First-principles data

Calculations on Fr3P2 (space group C2/c) with r²SCAN+rVV10 yield a theoretical whole band gap of the insulating spin of 1.04 eV.
Calculations on tetragonal Cu$_4$FeS$_4$ (space group I$\bar{4}$2m) with DFT (r2SCAN) yield a theoretical whole band gap of the insulating spin of 0.73 eV.
Calculations on tetragonal UCm$_4$O$_{10}$ (space group I4/m) with DFT (r2SCAN) yield a theoretical whole band gap of the insulating spin of 2.91 eV.